- tetragonal Hf$_{2}$CN in P4/nmm: hybrid DFT (HSE06) cell volume 96.30 Å³, number of atoms in the cell 8
- orthorhombic Ge$_{2}$Si in Cmc2$_{1}$: hybrid DFT (HSE06) cell volume 524.9 Å³, number of formula units Z 8, volume per atom 21.87 Å³
- Li2Hf2Ti2O9 in P-3c1: DFT (r2SCAN) volume of the unit cell (Z = 2) 340.8 Å³
- rhombohedral FeLa$_{2}$LiO$_{6}$ in R$\bar{3}$: DFT (r2SCAN) (remark: not the ground state) cell volume (hexagonal axes) 336.4 Å³, number of formula units Z 3
- Ti9PbSi2C6 in P63/mmc: DFT (r2SCAN) cell volume 452.5 Å³, number of atoms in the cell 36
- trigonal LaBaNaCl$_{6}$ in P3: DFT (r2SCAN) unit cell volume 235.5 Å³, number of atoms in the cell 9
- ReWS2Se2 in P3m1: PBE+D3(BJ) volume of the conventional unit cell (6 atoms) 109.3 Å³, volume per atom 18.21 Å³
- rhombohedral BiTlLiCs in R3m: hybrid DFT (HSE06) volume of the unit cell (hexagonal axes, 12 atoms) 457.2 Å³
- tetragonal MoFePb$_{2}$O$_{6}$ in P4/mmm: DFT (r2SCAN) (remark: doubtful) cell volume V 126.1 Å³, number of atoms in the cell 10, volume per atom 12.61 Å³
- tetragonal AlNaSiS$_{4}$ in I$\bar{4}$: HSEsol unit cell volume 324.2 Å³, number of formula units Z 2
- orthorhombic Ag$_{2}$KPS$_{4}$ in I222: MACE-MPA-0 (machine-learned potential) volume of the conventional unit cell 374.7 Å³, number of atoms in the cell 16, volume per atom 23.42 Å³
- hexagonal iron monotelluride in P6$_{3}$/mmc: optB86b-vdW volume of the conventional unit cell (4 atoms) 71.88 Å³
- alpha-manganese monoarsenide: BLYP cell volume (4 atoms) 69.80 Å³
- cubic VNiK$_{2}$F$_{6}$ in Fm$\bar{3}$m: DFT (r2SCAN) cell volume V 536.0 Å³, number of formula units Z 4
- tetragonal GaMg$_{2}$CuS$_{4}$ in I$\bar{4}$: DFT (r2SCAN) volume of the unit cell (16 atoms) 329.2 Å³, volume per atom 20.58 Å³
- monoclinic MgCaO$_{4}$ in P2$_{1}$/c: MACE-MPA-0 (machine-learned potential) cell volume V 138.7 Å³, number of formula units Z 2
- cubic caesium antimonide: PBE+D3(BJ) unit cell volume (Z = 4) 778.8 Å³
- orthorhombic Sn$_{2}$InCuBa in Imm2: hybrid DFT (HSE06) cell volume (Z = 2) 268.4 Å³
- monoclinic Fe$_{3}$Li$_{4}$O$_{7}$ in C2/m: r2SCAN+U conventional cell volume (Z = 2) 243.3 Å³
- cubic SiGeC$_{4}$N$_{8}$ in P$\bar{4}$3m: DFT (r2SCAN) unit cell volume 307.5 Å³, number of formula units Z 1
- rhombohedral HfPbS$_{3}$ in R3c: DFT (r2SCAN) unit cell volume (hexagonal axes) 718.5 Å³, number of atoms in the cell 30
- α-quartz silicon dioxide in P3$_{1}$21: rigid-ion Morse (force field) unit cell volume (9 atoms) 114.1 Å³, volume per atom 12.68 Å³
- Mo4ZrN4 in I4/m: DFT (PBEsol) cell volume 196.0 Å³, number of atoms in the cell 18
- orthorhombic CuCoVTiCa in Imm2: DFT (r2SCAN) cell volume (10 atoms) 175.8 Å³
- monoclinic molybdenum tetraphosphide in C2/c: DFT (PBEsol) volume of the conventional unit cell (20 atoms) 318.4 Å³
- monoclinic CoSrKF$_{6}$ in Cm: r2SCAN+U unit-cell volume 237.4 Å³, number of atoms in the cell 18
- MgZnO2 in P3m1: DFT (r2SCAN) conventional cell volume 47.24 Å³, number of formula units Z 1
- orthorhombic Co$_{5}$AlTa$_{2}$ in C222: PET-OMat-S (machine-learned potential) cell volume V 202.4 Å³, number of atoms in the cell 16
- hexagonal PtCu in P$\bar{6}$m2: DFT (r2SCAN) unit cell volume (Z = 1) 27.50 Å³
- triclinic Nb$_{2}$MgCa$_{3}$N$_{6}$ in P1: TPSS unit-cell volume (Z = 1) 179.0 Å³
- tetragonal Zr$_{2}$LaKO$_{6}$ in P4/mmm: MACE-MPA-0 (machine-learned potential) volume of the unit cell 145.5 Å³, number of formula units Z 1
- rhombohedral Si$_{2}$GeSn in R3m: OFR2 conventional cell volume (hexagonal axes) 285.3 Å³, number of formula units Z 3, volume per atom 23.78 Å³